We ran r2SCAN on Sr2AuGa3Al4 (P-4m2) and found that its 400–700 nm absorption cross section per volume of a sphere in water in the small-particle limit is 11 μm²/μm³ and its 700–1350 nm absorption cross section per volume of a sphere in water in the small-particle limit is 5.8 μm²/μm³.

We ran r2SCAN on Nb4GaB2P (P-6m2) and found that its 400–700 nm absorption cross section per volume of a sphere in water in the small-particle limit is 11 μm²/μm³ and its 700–1350 nm absorption cross section per volume of a sphere in water in the small-particle limit is 4.6 μm²/μm³.

When Y2Ni3PtGa4 (P-4m2) is calculated with r2SCAN, the 400–700 nm absorption cross section per volume of a sphere in water in the small-particle limit is 22 μm²/μm³ and the 700–1350 nm absorption cross section per volume of a sphere in water in the small-particle limit is 5.4 μm²/μm³.

We ran r2SCAN on Sc4Ir2Pt (R-3m) and found that its 400–700 nm absorption cross section per volume of a sphere in water in the small-particle limit is 18 μm²/μm³ and its 700–1350 nm absorption cross section per volume of a sphere in water in the small-particle limit is 4.7 μm²/μm³.